Simulation summary

Within r2SCAN, Tl3Cu2HgF9 [No. 164] is found to have a formation energy of -1.83 eV per atom.

Within MS-PBEl, ReRh2 [No. 71] is found to have a formation energy of -0.13 eV per atom.

MnVO4 [No. 26] was studied in r2SCAN, where its formation energy equals -2.29 eV per atom.

InAl5N4As2 [No. 146] was studied in PBEsol, where its formation energy equals -0.68 eV per atom.

Within BEEF-vdW, CsGdCdSe3 [No. 63] is found to have a formation energy of -1.41 eV per atom.

Within r2SCAN+rVV10, Fr4HgSb2 [No. 166] is found to have a formation energy of -0.54 eV per atom.

Within r2SCAN+rVV10, Ba2CdUS6 [C2/m] is found to have a formation energy of -1.73 eV per atom.

V4FeW3 [No. 229] was studied in r2SCAN, where its formation energy equals -0.02 eV per atom.

Within r2SCAN, Np2O4F [No. 166] is found to have a formation energy of -3.47 eV per atom.

CoNi2Zn [No. 123] was studied in PBEsol, where its formation energy equals -0.10 eV per atom.

Within r2SCAN, Sc2MgH2 [No. 139] is found to have a formation energy of -0.47 eV per atom.

Within r2SCAN+rVV10, C7H6CuN4 [No. 63] is found to have a formation energy of 0.09 eV per atom.

HgCdTe2 [No. 60] was studied in r2SCAN+rVV10, where its formation energy equals -0.31 eV per atom.

Cr4SnGeC2 [No. 187] was studied in r2SCAN, where its formation energy equals 0.00 eV per atom.

Within r2SCAN+rVV10, Y2Sc2CBr4Cl [No. 12] is found to have a formation energy of -1.73 eV per atom.

NbP [I41md] was studied in r2SCAN, where its formation energy equals -1.11 eV per atom.

Within r2SCAN+rVV10, CsGeI3 [C2/m] is found to have a formation energy of -0.93 eV per atom.

Within r2SCAN, Zr2Co2Ge [No. 15] is found to have a formation energy of -0.43 eV per atom.

Ba4IrBr4 [No. 12] was studied in r2SCAN+rVV10, where its formation energy equals -1.76 eV per atom.

VMnCo4Ga2 [No. 166] (R-3m configuration, 50% heteroatomic pairs) was studied in r2SCAN, where its formation energy equals -0.25 eV per atom.

Within r2SCAN+rVV10, Tl4ScCl7 [C2/m] is found to have a formation energy of -1.63 eV per atom.

Cu2GeSe4 [No. 121] was studied in r2SCAN, where its formation energy equals -0.22 eV per atom.

Within r2SCAN+U, yttrium molybdate [No. 15] is found to have a formation energy of -2.63 eV per atom.

Within PET-OMat-S+D3(BJ) (machine-learned potential), HfTiSnSe3S3 [Cm] is found to have a formation energy of -1.02 eV per atom.

Within r2SCAN+rVV10, NaTlAc2Te4 [P2/m] is found to have a formation energy of -1.48 eV per atom.

SrLaAg2Sn2 [No. 164] was studied in SevenNet-0 (machine-learned potential), where its formation energy equals -0.59 eV per atom.

Y5Mn2C7 [No. 65] was studied in r2SCAN, where its formation energy equals -0.38 eV per atom.

RbYbS2 [No. 166] was studied in r2SCAN+rVV10, where its formation energy equals -1.94 eV per atom.

PmBiO4 [No. 15] was studied in r2SCAN, where its formation energy equals -2.15 eV per atom.

Ti3IrN [No. 63] was studied in r2SCAN, where its formation energy equals -1.30 eV per atom.

Within HSE06, Si4CN3 [No. 65] (remark: doubtful: it includes the strain energy of another functional's geometry) is found to have a formation energy of 0.45 eV per atom.

Ti3CAs [Cmcm] was studied in r2SCAN, where its formation energy equals -1.03 eV per atom.